First-principles data

Within DFT (r2SCAN), PrPt$_{3}$P [P4/nmm, no. 129] is found to have a unit cell volume of 182.6 Å³ and a number of atoms in the cell of 10. Within DFT (PBEsol), WS [P-6m2, no. 187] is found to have a cell volume V of 28.17 Å³, a number of formula units Z of 1 and a volume per atom of 14.09 Å³. Li$_{2}$InRhF$_{8}$ [P2$_{1}$2$_{1}$2, no. 18] was studied in DFT (r2SCAN), where its conventional cell volume (24 atoms) equals 264.2 Å³ and its volume per atom equals 11.01 Å³. Within revTPSS, Tl$_{4}$Ta$_{2}$S$_{11}$ [P-1, no. 2] is found to have a conventional cell volume of 900.0 Å³ and a number of atoms in the cell of 34. ErGaS$_{3}$ [Ama2, no. 40] was studied in optB86b-vdW, where its cell volume equals 495.4 Å³ and its number of formula units Z equals 4. In$_{5}$AlN$_{6}$ [P3m1, no. 156] was studied in DFT (PBEsol), where its unit-cell volume (12 atoms) equals 175.6 Å³ and its volume per atom equals 14.63 Å³. Within PET-OMAD-S (machine-learned potential), polar orthorhombic ZrO$_{2}$ is found to have a conventional cell volume of 134.5 Å³ and a number of formula units Z of 4. Ga5Sb3PAs [P1] was studied in PET-OMat-S+D3(BJ) (machine-learned potential), where its volume of the unit cell equals 256.2 Å³ and its number of formula units Z equals 1. Ta$_{2}$NbSi$_{6}$ [C222, no. 21] was studied in DFT (PBE), where its unit cell volume (18 atoms) equals 264.3 Å³. GeTiO$_{3}$ [Pm-3m, no. 221] was studied in vdW-DF-cx, where its cell volume V equals 57.43 Å³ and its number of formula units Z equals 1. Within MS-B86bl, CdTa$_{2}$Mo [P4/mmm, no. 123] is found to have a volume of the unit cell of 71.12 Å³ and a number of atoms in the cell of 4. Within DFT (PBEsol), CrMn$_{2}$S$_{3}$ [C2/m, no. 12] is found to have a unit-cell volume (Z = 4) of 322.1 Å³ and a volume per atom of 13.42 Å³. Cs$_{2}$PbGeCl$_{6}$ [Fm-3m, no. 225] was studied in DFT (PBEsol), where its cell volume V (40 atoms) equals 1268 Å³. Within DFT (PBE), cubic perovskite KMnF$_{3}$ [Pm-3m, no. 221] is found to have a volume of the unit cell of 76.10 Å³ and a number of formula units Z of 1. Within DFT (r2SCAN), CsSbO3 [P21/m] is found to have a volume of the conventional unit cell (Z = 4) of 407.8 Å³ and a volume per atom of 20.39 Å³. zinc-blende AlAs [F-43m] was studied in GFN1-xTB (tight binding), where its unit-cell volume (Z = 4) equals 173.7 Å³. Within DFT (r2SCAN), Ca$_{5}$Au$_{4}$Mg [P4/mmm, no. 123] is found to have a conventional cell volume (10 atoms) of 250.3 Å³. BaZnIn3 [I4mm] was studied in MS-PBEl, where its conventional cell volume equals 275.9 Å³ and its number of formula units Z equals 2. Y$_{3}$Fe$_{4}$Ga$_{4}$ [I-43m, no. 217] was studied in PET-OMat-S (machine-learned potential), where its unit-cell volume (Z = 2) equals 399.0 Å³ and its volume per atom equals 18.14 Å³. BaSr2Ti3O9 [P4/mmm] was studied in PET-OMat-S (machine-learned potential), where its volume of the conventional unit cell (Z = 1) equals 188.2 Å³ and its volume per atom equals 12.55 Å³. Within SevenNet-0 (machine-learned potential), K$_{3}$Na$_{3}$H$_{4}$F$_{2}$ [Cm, no. 8] is found to have a unit cell volume of 433.6 Å³ and a number of atoms in the cell of 24. Within DFT (r2SCAN), HfZrIn [P6$_{3}$/mmc, no. 194] is found to have a cell volume V (6 atoms) of 131.7 Å³ and a volume per atom of 21.95 Å³. double perovskite Ba$_{2}$NiWO$_{6}$ was studied in optB88-vdW, where its volume of the conventional unit cell equals 530.4 Å³ and its number of atoms in the cell equals 40. Within SevenNet-0 (machine-learned potential), FeCo3 [P2/m] is found to have a volume of the unit cell of 84.61 Å³ and a number of atoms in the cell of 8.